{"formula": "Ta3VO8", "sg": "#121", "xc": "SevenNet-l3i5 (machine-learned potential)", "unit cell volume [Å³]": 257.3, "number of atoms in the cell": 24}
{"formula": "NaNdFeWO6", "sg": "P21", "xc": "r2SCAN+U", "unit-cell volume (20 atoms) [Å³]": 242.2, "volume per atom [Å³]": 12.11}
{"formula": "CoNiB2", "sg": "Amm2", "xc": "PBEsol", "volume of the conventional unit cell [Å³]": 61.63, "number of formula units Z": 2}
{"formula": "TiWSi", "sg": "P4/nmm", "xc": "PBEsol", "cell volume V [Å³]": 92.12, "number of atoms in the cell": 6}
{"formula": "CrSb2O6", "sg": "#15", "xc": "r2SCAN+U", "cell volume V (72 atoms) [Å³]": 833.8, "volume per atom [Å³]": 11.58}
{"formula": "Ru3PtCu2Al6", "sg": "I4mm", "xc": "PET-MAD-S 1.6 (machine-learned potential)", "unit cell volume (Z = 2) [Å³]": 318.4}
{"formula": "CaMg2Sb2O8", "sg": "#147", "xc": "HSE06", "volume of the conventional unit cell (Z = 1) [Å³]": 210.5}
{"formula": "vanadyl molybdate", "sg": "#85", "xc": "mBEEF", "remark": "doubtful", "cell volume (Z = 2) [Å³]": 201.6}